First-principles data

Task: estimate the r²SCAN result for BaNb3O7N (space group Cm).
Answer: electrons per atom (filled shells, N 2p) 4.0 and band centre from the valence band top (filled shells, N 2p) -1.14 eV

Task: estimate the r²SCAN result for Bi6IrO12 (space group R-3).
Answer: electron mass (in the ab plane) 8.6 m_e and electron mass (along c) 3.6 m_e

Task: estimate the r2SCAN+U+rVV10 result for NaLi2VBr6 (space group R3).
Answer: magnetisation 0.095 T

Task: estimate the r²SCAN result for Zr3Rh2Au3 (space group P-62m).
Answer: unscreened plasma energy of free electrons 3.52 eV, least unscreened plasma energy over polarisations 2.87 eV, lowest plasmon 11.87 eV, plasmonic quality −ε1/ε2 at 633 nm 0.17, sunlight absorbed by an opaque piece 43 % and daylight through a 10 nm film 32 %

Q: What does r²SCAN give for Rh4PdPt8 (space group C2/m)?
A: The site moments (Pd) is 0.32 μB.

Q: What does WC give for rock-salt GaN (space group Fm-3m)?
A: The computed smallest direct gap is 2.747 eV.
Experimentally, GaN (wurtzite, P63mc) has a band gap of 3.4 eV (at Γ).

Task: estimate the HSE06 result for a europium substitutional on silicon (Eu_Si) in amorphous SiN (atomic ratio Si:N = 42.9:57.1) (⟨…⟩ over sites) (remark: this method failed its lab check in oxides; a learned potential made the glass).
Answer: transition level above valence band (0/-1) 0.79 eV, transition level below conduction band (0/-1) 3.42 eV, transition level above valence band (-1/-2) 2.98 eV and transition level below conduction band (-1/-2) 1.23 eV

Q: What does HSE06 give for a fluorine substitutional on oxygen (F_O) in BaGa2Ge2O8 (space group P2_1/c) (4e site (0.43, 0.19, 0.57))?
A: The transition level above valence band (+1/-1) is 4.10 eV and the transition level below conduction band (+1/-1) is 1.22 eV.

Task: estimate the r²SCAN result for the 119Sn Mössbauer spectrum of LaSnF5 (space group C2/c).
Answer: isomer shift against CaSnO3 or SnO2 (Sn) 3.38 mm/s, quadrupole splitting (Sn) 1.62 mm/s, field gradient Vzz (Sn) -19.0 ×10²¹ V/m² and field gradient's asymmetry (Sn) 0.39

Task: estimate the HSE06 + spin-orbit coupling result for electrons in Ag2SnTeSe2 (space group Cmc21).
Answer: highest power factor over relaxation time (with a coefficient of at least 100 microvolt per K, 900 K) 5.4 ×10¹⁰ W/(m K² s)

Q: What does r²SCAN give for La2W3O12 (space group C2/c)?
A: The rms displacement at 298 K (La, a) is 0.080 Å, the rms displacement at 298 K (La, b) is 0.079 Å, the rms displacement at 298 K (La, c) is 0.082 Å, the rms displacement at 298 K (W, a) is 0.081 Å, the rms displacement at 298 K (W, b) is 0.082 Å and the rms displacement at 298 K (W, c) is 0.086 Å.

Q: What does GGA-PBEsol give for ordered AlP0.5As0.5 (space group Pmc2_1) (2 GPa)?
A: The lowest optical phonon at the zone centre (negative if imaginary) is 66.83 cm⁻¹, the mean lattice thermal conductivity at 300 K is 36.47 W/(m K) and the mean lattice thermal conductivity at 300 K with a single isotope of each element is 36.47 W/(m K).

Task: estimate the HSE06 result for CsSrF3(110) surface (space group Pm-3m) (a half layer of F termination above CsSrF, from the bulk band edges).
Answer: surface ionization energy 8.94 eV

Q: What does LDA give for Hg2SnGeSb3P (space group P1) (using the Hg2SnGeAs3P cell parameters)?
A: The density of states within about 0.2 eV of the Fermi level is 0.021 states/eV per atom.

Task: estimate the r2SCAN+rVV10 result for LaHBrF (space group R-3m).
Answer: formation energy -2.54 eV/atom

Q: What does r²SCAN give for ScRu2B3 (space group Cmcm)?
A: The unscreened plasma energy of free electrons is 2.27 eV, the least unscreened plasma energy over polarisations is 1.62 eV, the lowest plasmon is 23.84 eV, the sunlight absorbed by an opaque piece is 48 %, the daylight through a 10 nm film is 15 % and the width of hyperbolic range is 0.04 eV.

Task: estimate the PBEsol+DMFT at 600 K with a fixed double counting result for Ni5Si3 (space group P63/mcm).
Answer: magnetic ions' share of the states at the poorer edge of the gap by DMFT, taken as 0 if there is no gap or a wide band sets it 0.00 %

Q: What does MACE-MPA-0 (machine-learned potential) give for Lu3PdNi2 (space group P4/mmm) (under biaxial strain of +2% in the (100) plane)?
A: The volume is 19.4 Å³/atom.

Q: What does r2SCAN+U give for RbPbMoF6 (space group Imma)?
A: The magnetic moment is 0.33 μB/atom.

Task: estimate the r²SCAN result for ScRhCu2 (space group P4/mmm).
Answer: formation energy -0.48 eV/atom

Q: What does r²SCAN give for HfTi2Ni4As4 (space group Pm)?
A: The formation energy is -0.76 eV/atom.

Task: estimate the r²SCAN result for ZrCu5Al7 (space group Imm2).
Answer: bulk modulus 131 GPa

Q: What does r2SCAN with the coupling to phonons give for Tb2ScSe3 (space group P-3m1)?
A: The Sommerfeld coefficient γ in r2SCAN is 14.63 mJ/(mol K²).

Task: estimate the r²SCAN result for Sn3SbAs4 (space group Cmmm).
Answer: elastic constant (C11) 122 GPa, elastic constant (C12) 28.5 GPa, elastic constant (C13) 63.4 GPa, elastic constant (C22) 160 GPa, elastic constant (C23) 28.3 GPa and elastic constant (C33) 122 GPa

Q: What does HSE06+D3 give for Ag2SiTe2Se (space group Cmc2_1)?
A: The formation energy is -0.13 eV/atom.

Task: estimate the r²SCAN result for Ni0.63B0.37 glass (remark: a learned potential made the glass).
Answer: Kubo-Greenwood resistivity at 300 K 150 μΩ cm

Q: What does HSE06 give for SnTiO3 (space group R-3m) (using the ZnTiO3 cell parameters) (remark: doubtful: a control may not isolate what it is meant to, or may not be quite as described)?
A: The computed smallest direct gap is 1.376 eV.

Task: estimate the r²SCAN result for W2FeB2 (space group P4/mbm).
Answer: quadrupole coupling size (B) 0.349 MHz and highest NQR line (B) 0.175 MHz

Task: estimate the r²SCAN result for Sc5GaGe2 (space group I4/mcm).
Answer: plasma frequency 1.71 eV, rms Fermi velocity 2.27 ×10⁵ m/s, resistivity times mean free path 42.7 ×10⁻¹⁶ Ω m², lowest plasma frequency 1.65 eV, highest plasma frequency 1.75 eV and resistivity times mean free path along best axis 42.1 ×10⁻¹⁶ Ω m²

Q: What does r²SCAN give for La2Zn7Sn (space group P-4m2)?
A: The nearest neighbours (Zn–Zn) is 2.45 Å, the nearest neighbours (Zn–Sn) is 2.68 Å and the nearest neighbours (La–Zn) is 3.31 Å.

Q: What does r²SCAN give for a statistically disordered mixed crystal of Au0.762Pt0.238Al2 (space group Fm-3m)?
A: The volume is 17.9 Å³/atom.

Task: estimate the r²SCAN result for Sr2NiCuAs2 (space group P-6m2).
Answer: resistivity at 300 K 24.9 μΩ cm